DFT results

Task: estimate the GGA-PBE result for monoclinic In5GaP3As3 (Cm, No. 8).
Answer: volume of the unit cell 654.0 Å³ and number of formula units Z 2

Q: What does r2SCAN+rVV10 give for tetragonal Sr2MgIrO6 (I4/m, No. 87)?
A: The volume of the unit cell (Z = 2) is 242.2 Å³.